First-principles data

Task: estimate the r²SCAN result for AgCo4Ni3 [P3m1] (-2.25% biaxial strain in the (0001) plane, other dimensions held).
Answer: magnetic moment 1.11 Bohr magnetons per atom

Task: estimate the r2SCAN+rVV10 result for silver(II) fluorosulfate (AgS2O6F2) [P-1].
Answer: magnetic moment 0.00 Bohr magnetons per atom

Task: estimate the r²SCAN result for pentlandite-type Co8RuS8.
Answer: magnetic moment 0.00 Bohr magnetons per atom

Task: estimate the r2SCAN+rVV10 result for PdTiS2 [P3m1].
Answer: magnetic moment 0.00 Bohr magnetons per atom

Q: What does HSE06 give for TaMnSe5 [P21/m] (spins ferromagnetic)?
A: The magnetic moment is 0.56 Bohr magnetons per atom.

Q: What does r²SCAN give for NaSr2C6S2 [R3m]?
A: The magnetic moment is 0.00 Bohr magnetons per atom.

Q: What does r2SCAN+U give for Na3Sr2MoO6 [C2/m]?
A: The magnetic moment is 0.00 Bohr magnetons per atom.

Q: What does LDA give for Fe7Co2 [P-3m1]?
A: The magnetic moment is 2.18 Bohr magnetons per atom.

Q: What does PBEsol give for Fe2Pd2Ni5 [C2/m] (+3% biaxial strain in the (010) plane, other dimensions held)?
A: The magnetic moment is 1.08 Bohr magnetons per atom.

Q: What does r2SCAN+rVV10 give for AgIn3Te2Se3 [P1]?
A: The magnetic moment is 0.00 Bohr magnetons per atom.

Task: estimate the r²SCAN result for Ti9S2 [I41/amd].
Answer: magnetic moment 0.05 Bohr magnetons per atom

Task: estimate the r²SCAN result for Ba2CuGeSi2 [Fmmm].
Answer: magnetic moment 0.00 Bohr magnetons per atom

Task: estimate the vdW-DF-cx result for RhSCl [P-3m1].
Answer: magnetic moment 0.00 Bohr magnetons per atom

Q: What does r2SCAN+rVV10 give for IrIn3 [P42/mnm]?
A: The magnetic moment is 0.00 Bohr magnetons per atom.

Q: What does r²SCAN give for Ni9Ge [Amm2]?
A: The magnetic moment is 0.51 Bohr magnetons per atom.

Task: estimate the r²SCAN result for ZnPd2SiO5 [P4/nmm].
Answer: magnetic moment 0.00 Bohr magnetons per atom